{"compound": "MoRu", "space_group": "No. 221", "method": "RPA@PBEsol", "remark": "doubtful: it includes the strain energy of another functional's geometry", "formation energy [eV/atom]": 0.32}
{"compound": "LaIrSn₂", "space_group": "No. 71", "method": "r²SCAN", "formation energy [eV/atom]": -0.78}
{"compound": "MgZn₅S₄Te₂", "space_group": "No. 156", "method": "GGA-PBEsol", "formation energy [eV/atom]": -0.66}
{"compound": "grossite (CaAl₄O₇)", "method": "r2SCANh", "formation energy [eV/atom]": -3.34, "lab value": "formation enthalpy = -4023 kJ/mol (monoclinic)"}
{"compound": "NeEr₉Ni₁₈Al₂₇", "space_group": "No. 191", "system": "non-spin-polarized", "method": "r²SCAN", "formation energy [eV/atom]": -0.64}
{"compound": "RuB", "space_group": "Immm", "method": "r²SCAN", "formation energy [eV/atom]": -0.35}
{"compound": "AlGaPSb", "space_group": "No. 26", "method": "DFT-LDA", "formation energy [eV/atom]": -0.29}
{"compound": "HfNb₂WO₁₀", "space_group": "No. 99", "method": "r2SCAN+rVV10", "formation energy [eV/atom]": -2.83}
{"compound": "CuV₂O₆", "space_group": "No. 2", "method": "r²SCAN", "formation energy [eV/atom]": -2.12}
{"compound": "CoInCrS₃", "space_group": "No. 11", "method": "r²SCAN", "formation energy [eV/atom]": -0.63}
{"compound": "BiGaO₃", "space_group": "No. 14", "method": "r²SCAN", "formation energy [eV/atom]": -1.64}
{"compound": "Ca2Cu3ZnGe4", "space_group": "P-4m2", "method": "r²SCAN", "formation energy [eV/atom]": -0.39}
{"compound": "CeB2C", "space_group": "R-3m", "method": "r²SCAN", "formation energy [eV/atom]": -0.60}
{"compound": "MgCd₄SeTe₄", "space_group": "No. 44", "method": "DFT-LDA", "remark": "doubtful: it includes the strain energy of another functional's geometry", "formation energy [eV/atom]": -0.47}
{"compound": "MgTi", "space_group": "No. 67", "method": "r²SCAN", "formation energy [eV/atom]": 0.03}
{"compound": "Cr2O3", "space_group": "R-3c", "method": "B3LYP", "formation energy [eV/atom]": -2.48, "lab value": "formation enthalpy = -1139.7 kJ/mol (298 K)"}